{"compound": "PuInCdBr6", "space_group": "P-31c, #163", "method": "r2SCAN+rVV10", "formation energy per atom [eV atom⁻¹]": -1.32}
{"compound": "Y3GaN", "space_group": "Pm-3m", "method": "MACE-MPA-0 (machine-learned potential)", "formation energy per atom [eV atom⁻¹]": -1.01}
{"compound": "Rh2SrO4", "space_group": "Pnma, #62", "method": "DFT (r2SCAN)", "formation energy per atom [eV atom⁻¹]": -1.60}
{"compound": "Zn2Cd3S4Se", "space_group": "R3m, #160", "method": "DFT (LDA)", "formation energy per atom [eV atom⁻¹]": -0.70}
{"compound": "LiInSi", "space_group": "F-43m", "method": "DFT (r2SCAN)", "formation energy per atom [eV atom⁻¹]": -0.21}
{"compound": "Fe6GeB2", "space_group": "Immm", "method": "DFT (r2SCAN)", "formation energy per atom [eV atom⁻¹]": -0.09}
{"compound": "K2RbFrOI2", "space_group": "I4mm, #107", "method": "r2SCAN+D3(BJ)-ATM", "formation energy per atom [eV atom⁻¹]": -1.63}
{"compound": "Pt2Si3", "space_group": "P-4c2", "method": "DFT-PBEsol", "formation energy per atom [eV atom⁻¹]": -0.28}
{"compound": "CdPd2Ti", "space_group": "P4/mmm, #123", "method": "optB86b-vdW", "formation energy per atom [eV atom⁻¹]": -0.51}
{"compound": "ZrIn3Sc3Se8", "space_group": "R-3m, #166", "method": "r2SCAN+rVV10", "formation energy per atom [eV atom⁻¹]": -1.41}
{"compound": "6H-CdI2", "space_group": "P-3m1, #164", "measured": "CdI2 (CdI2 type, P-3m1): formation enthalpy -203 kJ/mol, or -0.701 eV/atom", "method": "r2SCAN+rVV10", "formation energy per atom [eV atom⁻¹]": -0.71}
{"compound": "ZrNb2WO10", "space_group": "P1", "method": "DFT (r2SCAN)", "formation energy per atom [eV atom⁻¹]": -2.83}